{"compound": "TaPt2Al2Ge", "space_group": "I4/mmm", "method": "HSE", "V/N [A^3/atom]": 15}
{"compound": "LiSrRuF₆", "space_group": "P312", "method": "r²SCAN", "energy above the convex hull [meV atom⁻¹]": 43, "cohesive energy of the solid [eV atom⁻¹]": 4.60, "crystal density [g/cc]": 4.07}
{"compound": "Y₂BiO₂", "space_group": "I4/mmm", "system": "+3% uniaxial strain along [100]", "method": "r²SCAN", "c [Å]": 13.44, "mean NN distance [Å]": 2.481, "longest center-to-vertex distance in the Y coordination polyhedron [Å]": 2.254, "observed": "unstrained Y2BiO2 (ThCr2Si2 type, I4/mmm): a = 3.873, c = 13.186 Å (polycrystal, reduced with Y, 75 mol% purity, powder XRD Rietveld)"}
{"compound": "Mg₃RhSn", "space_group": "Cmcm", "method": "r²SCAN", "average net Bader charge per Mg atom [e]": 1.50, "average net Bader charge per Rh atom [e]": -3.11, "average net Bader charge per Sn atom [e]": -1.39}
{"compound": "glassy As₁₂Sb₃₁Te₅Se₅₂", "method": "r²SCAN+rVV10", "remark": "a learned potential made the glass", "mass per unit volume [g/cc]": 5.109, "Young modulus [GPa]": 17.550, "average coordination number Z": 2.523, "mean bond distance [Å]": 2.615, "formation energy per atom (E_form) [eV atom⁻¹]": -0.128}
{"compound": "Ba₂PbB₆O₁₂", "space_group": "R3̄c", "method": "r²SCAN", "highest LO frequency of the IR-active modes [cm^-1]": 1504}
{"compound": "Sc₂AsS", "space_group": "R3̄m", "system": "lanthanum-for-scandium substitution (La_Sc), 1 in 14", "method": "r²SCAN+SOC", "density of states within about 0.4 eV of the Fermi energy [states/eV per atom]": 0.393}
{"compound": "2H-stannic sulfide", "space_group": "P3̄m1", "system": "nitrogen-for-sulfur substitution (N_S)", "method": "HSE", "ZPL for capture of a valence-band hole (initial charge state -1) [eV]": 1.29, "reorganization energy for hole capture by the q = -1 defect [eV]": 0.63, "mean phonon energy ħω for hole capture at q = -1 [meV]": 30, "lower-bound estimate of the Huang–Rhys parameter S for hole trapping in charge state -1": 21.5, "classical barrier height E_b for nonradiative h⁺ capture at q = -1 [eV]": 0.17, "vertical emission energy for radiative hole capture by the -1 state [eV]": 0.65}
{"compound": "Hf₂Al", "space_group": "I4/mmm", "method": "r²SCAN", "crystal density [g/cc]": 10.58, "mean NN distance [Å]": 2.930, "a-axis length [Å]": 3.346, "c [Å]": 10.76, "avg. NN distance at the Hf site (8 neighbors) [Å]": 2.990, "observed": "Hf2Al (I4/mcm): density 10.283 g/cm³ (X-ray)"}
{"compound": "SrLaC₄", "space_group": "Imma", "system": "(001) face", "method": "r²SCAN", "work function φ [eV]": 2.4}
{"compound": "Na₂HgAuBr₆", "space_group": "P1", "method": "r²SCAN+rVV10", "average QTAIM atomic volume of Na [Å3]": 9.7, "average QTAIM atomic volume of Hg [Å3]": 23.0, "average QTAIM atomic volume of Au [Å3]": 22.2, "average QTAIM atomic volume of Br [Å3]": 37.9}
{"compound": "AlGaAs₂(001)–niobium carbide interface", "method": "r²SCAN", "areal energy density of the interface [J/m^2]": 0.74}
{"compound": "Hg₂Mn₃O₈", "space_group": "C2/m", "system": "at 300 K", "method": "r²SCAN+U", "grain-interior phonon thermal conductivity parallel to a at 100 nm grain size [W/(m K)]": 2.8, "lattice thermal conductivity along the b axis within a single 100 nm grain [W/(m K)]": 3.8, "lattice thermal conductivity κ_L of an individual 100 nm crystallite along the c axis [W/(m K)]": 5.3}
{"compound": "Na₂In", "space_group": "C222₁", "method": "r²SCAN", "plasma energy [eV]": 0.78, "v_F,rms [×10⁵ m/s]": 3.47, "ρ_0λ product [×10⁻¹⁶ Ω m²]": 308, "minimum unscreened plasma frequency [eV]": 0.68, "plasma frequency along the direction where it is highest [eV]": 0.85, "ρ_0λ along the best axis [×10⁻¹⁶ Ω m²]": 268}
{"compound": "Cu₈ZnCoTa₆O₂₄", "space_group": "R3̄", "method": "r²SCAN+U", "B_0 [GPa]": 202}
{"compound": "WNi₆Sn", "space_group": "P4/mmm", "method": "r²SCAN", "crystal density [g/cc]": 11.21, "mean NN distance [Å]": 2.522, "a-axis length [Å]": 3.639, "c [Å]": 7.324, "avg. NN distance at the W site (12 neighbors) [Å]": 2.528}
{"compound": "Sr₂PdSn₈", "space_group": "P4/mmm", "method": "r²SCAN", "interband imaginary permittivity ε″ at 0.5 eV": 141, "interband imaginary permittivity ε″ at 0.75 eV": 108, "interband imaginary permittivity ε″ at 1 eV": 84, "interband imaginary permittivity ε″ at 1.25 eV": 61, "interband imaginary permittivity ε″ at 1.5 eV": 38, "interband imaginary permittivity ε″ at 2 eV": 21}
{"compound": "Zn₃In₂Te₆", "space_group": "R3", "method": "r²SCAN + spin-orbit coupling", "remark": "The undoped crystal's own electrons and holes change the coefficient by 10 μV/K or more up to 10¹⁸ per cm³ at 900 K, and the second set's often at heavier doping and lower temperature too. Those values hang on the gap, and on giving electrons and holes the same relaxation time. r2SCAN usually makes a gap too narrow. HSE06 gives these bands a gap of 1.25 eV", "intrinsic S_aa(600 K) [μV K⁻¹]": -538, "intrinsic S_aa(900 K) [μV K⁻¹]": -345, "intrinsic c-axis thermopower at 600 K [μV K⁻¹]": -207, "intrinsic c-axis thermopower at 900 K [μV K⁻¹]": 43}
{"compound": "RbOsH₂Br₈", "space_group": "P1̄", "method": "r²SCAN+rVV10 shifted to the HSE06 gap", "computed onset energy in excess of the band gap E_g [eV]": 0.02, "threshold energy for direct absorption of 10 per micrometer [eV]": 1.79, "α_dir(589 nm) [per μm]": 21, "ideal PCE at 0.5 μm absorber thickness (direct transitions only) [%]": 29.3}
{"compound": "MgNi₂O₄", "space_group": "I4₁/a", "system": "neutral oxygen vacancy (V_O), O-rich", "method": "r²SCAN+U", "E_f [eV]": 2.5}
{"compound": "La₈GeAs₃Te₄", "space_group": "R3̄m", "method": "r²SCAN+rVV10", "principal component of the electric field gradient at the germanium site [×10²¹ V/m²]": 0.99, "Ge quadrupolar asymmetry parameter η_Q": 0.00, "magnitude of the Ge quadrupole coupling constant [MHz]": 4.70, "highest zero-field quadrupole resonance frequency of the Ge nuclei [MHz]": 0.784, "principal component of the electric field gradient at the arsenic site [×10²¹ V/m²]": 1.09, "As quadrupolar asymmetry parameter η_Q": 0.72}
{"compound": "TiNi2ZnAl4", "space_group": "I4/mmm", "method": "r²SCAN", "bare intraband plasma frequency ħω_p [eV]": 3.86, "lowest principal unscreened plasma frequency [eV]": 3.23, "lowest plasmon energy [eV]": 16.99, "solar absorptance of an opaque sample [%]": 46, "luminous transmittance T_lum for a 10 nm thin film [%]": 24, "hyperbolic bandwidth [eV]": 0.00}
{"compound": "In₄GeS₄", "space_group": "Pa3̄", "system": "oxygen-for-germanium substitution (O_Ge)", "method": "the study of a defect (r²SCAN, along one configuration coordinate)", "FWHM of the defect emission band at 300 K [eV]": 0.24, "defect Huang-Rhys factor S": 6.1}
{"compound": "Li₂MgCdHfO₅", "space_group": "Cm", "method": "r²SCAN", "V/N [A^3/atom]": 10}
{"compound": "cubic niobium nitride (100)/cubic barium zirconate (100) stack", "method": "r²SCAN+rVV10 with HSE06 band edges", "remark": "this method failed a lab check: a barrier's change between two metals on one substrate", "electron Schottky barrier [eV]": 0.226, "hole Schottky barrier [eV]": 4.45}
{"compound": "CsRbHOCl", "space_group": "P1", "method": "r²SCAN", "remark": "doubtful", "hole effective mass (harmonic mean over directions) [m_0]": 2.238}
{"compound": "Fe₂TiAl", "space_group": "P4/mmm", "method": "r²SCAN", "CIELAB lightness L*": 76, "colour parameter a*": -1, "CIELAB b*": 0.00, "C* value in CIELAB color space": 1}
{"compound": "Sr₂NpSe₄", "space_group": "Pbam", "method": "r²SCAN+rVV10", "absolute local spin moment on Np including SOC [Bohr magnetons]": 2.89}
{"compound": "tungstic oxide (WO₃)", "space_group": "P6₃/mcm", "system": "phosphorus-for-oxygen substitution (P_O) (next to 1 W), 1 in 18", "method": "rVV10", "remark": "doubtful: it includes the strain energy of another functional's geometry", "substitution energy E_sub [eV]": 5.5}
{"compound": "ScNiIrZn", "space_group": "Pmmm", "method": "r²SCAN", "computed band-gap energy [eV]": 0.0}
{"compound": "hafnium(IV) selenide (HfSe₂)", "space_group": "R3̄m", "system": "at 0.5 GPa", "method": "revPBE0", "computed band-gap energy [eV]": 1.7, "observed": "HfSe2 (1T) at ambient pressure: band gap 1.1 eV (indirect)"}
{"compound": "ScZrCu", "space_group": "I4mm", "method": "r²SCAN", "magnetic polarization J [T]": 0.12, "spin polarisation at the Fermi level [%]": -35}